Calculated properties

We ran r2SCAN+rVV10 on Ba3Mn2O5Br (P4/mmm, no. 123) and found that its unit cell volume (Z = 1) is 195.9 Å³. When Ca2Mg3Al (R-3m, no. 166) is calculated with GGA-PBEsol, the unit cell volume (hexagonal axes) is 461.3 Å³ and the number of atoms in the cell is 18.